Calculated properties

r2SCAN run on yttrium pentaphosphide in P21/m, #11 finished: √⟨u²⟩ per Cartesian component for Y at 0 K = 0.039 Å, √⟨u²⟩ per Cartesian component for P at 0 K = 0.049 Å
r2SCAN run on Mg3Zr2Ti2 in Cmmm, #65 finished: per-atom electron population of the occupied Zr(4d) states = 3.4, occupied Zr 4d band center relative to the Fermi level = -1.61 eV, per-atom electron population of the occupied Ti(3d) states = 2.8, occupied Ti 3d band center relative to the Fermi level = -1.21 eV
r²SCAN+U+rVV10 run on SnVO2 in P-1, #2 finished: theoretical density = 5.43 g/cm3, energy above the convex hull of competing phases = 67 meV atom⁻¹, DOS at E_F = 0.04 per eV per atom
Meep, on r²SCAN+rVV10 run on AgHgAsO4 in Fdd2 finished: extinction ratio of the wire-grid polariser at a wavelength of 365 nm = 5.1 dB, WGP transmittance at 365 nm = 83 %
PBEsol run on Fr2NaFeCl6(110) surface in Fm-3m, #225, 14.6 Å thin film finished: specific surface energy = 0.20 J m⁻²
PBEsol run on Zr3Co4Si4 in Immm, #71, -2.4% biaxial strain parallel to (001) finished: volume = 13.3 Å3/atom
r²SCAN+rVV10 with HSE06 band edges run on ZrS2 on SiH (remark: unreliable, as it has next to no gap) finished: conduction band offset E_c(ZrS2) − E_c(SiH) = -2.39 eV
HSE06 run on Ta2WRu in Fm-3m, #225 finished: theoretical band-gap energy = 0.00 eV